First-principles data

Within PET-OMAD-S (machine-learned potential), MgYAu2 (space group P63/mmc) is found to have a cell volume V (Z = 2) of 163.9 Å³ and a volume per atom of 20.48 Å³.
Within AM05, NbN (space group Pm-3m) is found to have a unit cell volume (6 atoms) of 74.74 Å³ and a volume per atom of 12.46 Å³.
CdZn4Te4S (space group Imm2) was studied in r2SCAN+rVV10, where its unit cell volume equals 547.2 Å³, its number of formula units Z equals 2 and its volume per atom equals 27.36 Å³.
Within PET-OMAD-S (machine-learned potential), BaHf2O6Sr (space group P4/mmm, no. 123) is found to have a unit cell volume of 140.3 Å³ and a number of atoms in the cell of 10.
La2Sc2O (space group P4/mmm) was studied in r2SCAN+rVV10, where its volume of the conventional unit cell (Z = 1) equals 119.1 Å³.
cuprous aluminum tetrachloride (space group I-4, no. 82) was studied in r²SCAN, where its unit cell volume equals 298.5 Å³ and its number of formula units Z equals 2.
Within r²SCAN, BGa4P5 (space group R3m, no. 160) is found to have a cell volume (hexagonal axes, Z = 3) of 556.4 Å³.
Within SevenNet-l3i5 (machine-learned potential), S3Se2Sn6Te (space group P4/mmm, no. 123) is found to have a unit cell volume of 325.7 Å³, a number of atoms in the cell of 12 and a volume per atom of 27.14 Å³.
Within PBEsol, Rb2Na2MgZn3As4 (space group Fmm2) is found to have a volume of the conventional unit cell (48 atoms) of 1178 Å³.
Within r²SCAN, Ge6Ru7U4 (space group Im-3m, no. 229) is found to have a unit cell volume of 579.7 Å³ and a number of atoms in the cell of 34.
Within r²SCAN, CoNi3B4 (space group Amm2) is found to have a conventional cell volume (16 atoms) of 125.1 Å³.
Within r²SCAN, zinc-blende aluminum phosphide (space group F-43m, no. 216) is found to have a unit cell volume of 163.9 Å³, a number of atoms in the cell of 8 and a volume per atom of 20.49 Å³.